the Bethe-Salpeter equation for an X-ray absorption spectrum (on r²SCAN's bands) run on triclinic MoLiS2 (space group #2) (remark: at one of S's 4 sites) finished: cross-section at the first peak of the S K edge by the Bethe-Salpeter equation = 0.30 Mb